Calculated properties

compound  symmetry  functional  result
CsCl-type rubidium bromide  -  DFT-PBEsol  unit cell volume (Z = 1) 67.69 Å³
Ca4PdGa3  No. 25  DFT (r2SCAN)  unit cell volume 204.7 Å³; number of atoms in the cell 8; volume per atom 25.59 Å³
Pt2Si3  No. 116  DFT-PBEsol  unit cell volume 306.0 Å³; number of formula units Z 4
Ti5RuAlC3  No. 160  DFT (r2SCAN)  unit cell volume (hexagonal axes, Z = 3) 379.1 Å³; volume per atom 12.64 Å³